First-principles data

formula	space group	functional	migration energy Em of Cu_i along the easiest route [eV]
monoclinic perovskite MnBiO3	C2/c, no. 15	r2SCAN+U (on a learned potential's structures, which DFT didn't relax again where its forces were small, with any size correction from that potential's own relaxations)	0.925